{"compound": "trigonal Cu2 K1 Na1 Se2", "space_group": "P-3m1", "method": "HSE06 hybrid DFT", "calculated minimum vertical gap between the valence and conduction bands [eV]": 1.26, "calculated band gap with SOC [eV]": 1.25}
{"compound": "cubic F6 Ti1 V1", "space_group": "Fm-3m", "method": "HSE06 hybrid DFT", "calculated minimum vertical gap between the valence and conduction bands [eV]": 1.42}
{"compound": "orthorhombic C2H2AgN7O4", "space_group": "P212121", "method": "HSE06 hybrid DFT", "calculated minimum vertical gap between the valence and conduction bands [eV]": 4.07, "calculated band gap with SOC [eV]": 4.03}
{"compound": "orthorhombic mercuric chloride", "space_group": "Pnma", "method": "r2SCAN meta-GGA", "calculated minimum vertical gap between the valence and conduction bands [eV]": 3.29, "experiment": "band gap = 4.4 eV"}
{"compound": "RbSnICl2", "space_group": "P21/m", "method": "HSE06 hybrid DFT", "calculated minimum vertical gap between the valence and conduction bands [eV]": 2.72, "calculated band gap with SOC [eV]": 2.60, "calculated spin-orbit-corrected direct band-gap energy [eV]": 2.60}
{"compound": "orthorhombic F5 Hg1 K1 Rb2", "space_group": "Immm", "method": "HSE06 hybrid DFT", "calculated minimum vertical gap between the valence and conduction bands [eV]": 4.58, "calculated band gap with SOC [eV]": 3.98, "calculated spin-orbit-corrected direct band-gap energy [eV]": 4.49}
{"compound": "Tl4CeS4", "space_group": "C2/m", "method": "HSE06 hybrid DFT", "calculated minimum vertical gap between the valence and conduction bands [eV]": 1.72, "calculated band gap with SOC [eV]": 1.32, "calculated spin-orbit-corrected direct band-gap energy [eV]": 1.54}
{"compound": "rhombohedral Ag2 Cl6 Ir1 Na1", "space_group": "R-3", "method": "HSE06 hybrid DFT", "calculated minimum vertical gap between the valence and conduction bands [eV]": 3.49, "calculated band gap with SOC [eV]": 3.44, "calculated spin-orbit-corrected direct band-gap energy [eV]": 3.44}
{"compound": "rhombohedral Ba1 Cd1 O8 Se2", "space_group": "R-3", "method": "HSE06 hybrid DFT", "calculated minimum vertical gap between the valence and conduction bands [eV]": 5.29, "calculated band gap with SOC [eV]": 5.14}
{"compound": "Cs2Na2ThSe4", "space_group": "C2/m", "method": "r2SCAN+rVV10", "calculated minimum vertical gap between the valence and conduction bands [eV]": 2.56, "calculated band gap with SOC [eV]": 2.51}
{"compound": "monoclinic Bi1 Ca2 O6 Sc1", "space_group": "P21/c", "method": "HSE06 hybrid DFT", "calculated minimum vertical gap between the valence and conduction bands [eV]": 3.88, "calculated band gap with SOC [eV]": 3.76}
{"compound": "monoclinic Br8 Fe2 Pd1", "space_group": "C2/m", "method": "HSE06 hybrid DFT", "calculated minimum vertical gap between the valence and conduction bands [eV]": 2.40}
{"compound": "RbPt2Se3", "space_group": "R-3m", "method": "HSE06 hybrid DFT", "calculated minimum vertical gap between the valence and conduction bands [eV]": 1.68, "calculated band gap with SOC [eV]": 1.53, "calculated spin-orbit-corrected direct band-gap energy [eV]": 1.53}
{"compound": "Li3Cu(SO4)2·2H2O", "space_group": "P1", "method": "HSE06 hybrid DFT", "calculated minimum vertical gap between the valence and conduction bands [eV]": 4.53}
{"compound": "orthorhombic Cd3 Mg1 Se4", "space_group": "Pmn21", "method": "HSE06 hybrid DFT", "calculated minimum vertical gap between the valence and conduction bands [eV]": 2.10, "calculated band gap with SOC [eV]": 1.97}
{"compound": "chalcopyrite cadmium tin arsenide", "method": "HSE06 hybrid DFT", "calculated minimum vertical gap between the valence and conduction bands [eV]": 0.27, "experiment": "band gap = 0.26 eV (chalcopyrite, 0 K)"}